DFT results

Compound, Space group, System, measured, Method, Remark, Result
tetragonal SnO2(100) on a NaCl-type NdN(100) substrate, -, -, -, r²SCAN+rVV10, -, ideal work of separation (W_sep) 0.969 J m⁻²; shortest interatomic distance across the interface 2.37 Å; interface dipole potential 2.40 eV
AgAlP2S6, "Fdd2, orthorhombic", "S-site N, 16b site (0.02, 0.24, 0.5), under growth conditions most favorable to the defect", -, r²SCAN with HSE06 band edges, -, formation energy for EF in the middle of the band gap 1.45 eV
Mo(110)/4H-SiC(0001) contact with Zr substituted for Mo at the interface, -, incorporated dose: 0.61x10^14 at/cm2, -, r2SCAN, an idealized interface; this method failed its lab check on Si and Ge, change in n-type Schottky barrier height (doped − undoped) 0.04 eV
1T-tantalum disulphide, -, "S-site O, x_O = 5.56%", -, HSE06+D3(BJ), "doubtful: the cells may differ in a second way, such as a distortion that only some of them made, so their differences needn't come from the stated change", mean density of states in a window of roughly ±0.4 eV centred on EF 0.281 states/eV per atom
orthorhombic InSbS3(001) on a monoclinic In6S7(001) substrate, -, -, -, r²SCAN+rVV10, -, ideal work of separation (W_sep) 0.491 J m⁻²; shortest interatomic distance across the interface 2.90 Å; interface dipole potential -0.748 eV
Ce3ZnAlS7, "P63, hexagonal", 300 K, -, r2SCAN, -, κL 1.6 W/(m·K); phonon thermal conductivity of the isotopically pure crystal 1.6 W/(m·K); phonon thermal conductivity κph in grains of size 100 nm 1.2 W/(m·K); thermal diffusivity of the lattice 0.99 mm²/s; CV/V 1.65 MJ/(m³ K); heat-capacity-weighted anharmonic phonon linewidth as a percentage of frequency 1.9
Sc6ReO12, R-3, -, -, r²SCAN+rVV10, -, calculated E_gap 0.56 eV
CoInTiS3, "P21/m, monoclinic", 300 K, -, r²SCAN+rVV10, -, v_median of heat carriers along the axis of largest κ 1.6 km s⁻¹; median lifetime of heat-carrying phonons along the direction of highest thermal conductivity 1.9 ps
Ca3SeO6, "P21/c, monoclinic", -, -, r²SCAN + SOC, -, spin-orbit-induced spin splitting in the valence band 0.00 meV; valence-band spin-splitting coefficient α 0.00 eV Å; conduction-band spin splitting Δc 0.00 meV; conduction-band spin-splitting coefficient α 0.00 eV Å
C3H7N3O3S, "P21/c, monoclinic", -, -, r²SCAN+rVV10, -, average Bader charge of C 0.66 e; average Bader charge of H 0.27 e; average Bader charge of O -1.42 e; average Bader charge of N -0.99 e; average Bader charge of S 3.36 e
Na2LiNpS4, "P2/m, monoclinic", -, -, r2SCAN, -, EFG Vzz (Li) -0.04 ×10²¹ V/m²; Li quadrupolar asymmetry parameter ηQ 0.56; magnitude of the Li quadrupole coupling constant 0.038 MHz; highest nuclear quadrupole resonance frequency of lithium 0.020 MHz
FeRhPd, "I4mm, tetragonal", -, -, r²SCAN + SOC, -, magnetocrystalline anisotropy coefficient 1.37 MJ/m³; magneto-crystalline anisotropy energy E_MCA 0.36 meV per magnetic atom; anisotropy field Ba 2.8 T; magnetic hardness parameter κ 1.06; upper limit of the energy product 304 kJ/m³; spin-only magnetisation 1.24 T
vlasovite (Na2ZrSi4O11), "C2/c, monoclinic", -, "refractive index = 1.623 (monoclinic, at 589 nm)", r²SCAN shifted to the HSE06 gap, -, principal refractive index at 589 nm (3° from a) 1.60; 589 nm index of refraction with vibration direction nearly normal to (001) 1.62; refractive index along the b axis at 589 nm 1.62
K2NpF8, "I4/mmm, tetragonal", -, -, r2SCAN, -, size of the spin moment per neptunium atom with spin-orbit interaction included 0.84 μ_B; total ms (with SOC) 0.90 μB per formula unit
Rb5LiNiSi2O8, C2/c, at 300 K, -, r²SCAN+U, -, lattice contribution to the thermal conductivity parallel to a 1.0 W/(m·K); lattice thermal conductivity along the b axis 0.55 W/(m·K); c-axis lattice thermal conductivity 0.80 W/(m·K)
BSiPN4, "R3, rhombohedral", -, -, HSE06+BSE, -, binding energy of the first direct exciton 0.852 eV; energy of the lowest optically active exciton 5.219 eV; index of refraction n at a wavelength of 589 nm accounting for electron-hole attraction 2.025
HfZrZn2, P4/mmm, -, -, r2SCAN, -, wavelength of the dip in reflectivity 390 nm; reflectance at the dip minimum 46 %
EuNi2Si2, "I4/mmm, tetragonal", -, -, r2SCAN, -, worst-axis ρ0λ 14.5 ×10⁻¹⁶ Ω m²
FeCo10B3, "Fm-3m, cubic", "neutral Co monovacancy, Wyckoff site 32f, x = 0.38, y = 0.38, z = 0.38, Co-rich chemical potential", -, r2SCAN, -, E_f (unrelaxed) 1.78 eV; change in net magnetic moment -1.5 μ_B
Ba3TeS2, "P-3m1, trigonal", "(10-10) facet, terminated by half a plane of BaTe over BaS", -, r²SCAN+rVV10, -, occupied surface-state level above the bulk VBM 0.19 eV; azimuthally averaged tensile surface stress 0.1 N/m
calcium metavanadate (CaV2O6), "C2/m, monoclinic", vanadium-site Si, -, r²SCAN with HSE06 band edges, further charges may be stable, (0/−1) thermodynamic transition level above the valence band edge 2.19 eV; (0/−1) thermodynamic transition level below the conduction band edge 2.32 eV
CsBaHgBi, F-43m, on the lattice of RbBaHgBi, -, TM, -, calculated E_gap 0.55 eV
Mg5CuZn4, "P4/mmm, tetragonal", -, -, r2SCAN, -, mean Bader atomic volume of magnesium 6.3 Å³; mean Bader atomic volume of copper 26.0 Å³; mean Bader atomic volume of zinc 27.9 Å³
C4H10K2O12P4Zn2, P-1, -, -, r²SCAN+rVV10, -, elastic constant C11 60.2 GPa; elastic constant C12 29.2 GPa; elastic constant C13 29.3 GPa; elastic constant C22 59.6 GPa; elastic constant C23 21.8 GPa; elastic constant C33 73.0 GPa